Cu2Al3 [P-3m1] by PET-MAD-S 1.6 (machine-learned potential) => volume of the unit cell 72.95 Å³, number of atoms in the cell 5